{"compound": "glassy Si₀.₉₃₄B₀.₀₆₆:H (24 at.% H, ρ = 1.995 g/cm³)", "method": "r2SCAN", "remark": "a learned potential made the glass", "static dielectric constant": 14.137}
{"compound": "glassy germanium-arsenic-tellurium-selenium (21 at.% Ge, 26 at.% As, 43 at.% Te and 10 at.% Se)", "method": "r2SCAN", "remark": "a learned potential made the glass", "static dielectric constant": 18.212}